{"compound": "WBi₃", "space_group": "R3̄m, No. 166", "method": "r2SCAN+rVV10", "net magnetization [μB per atom]": 0.00}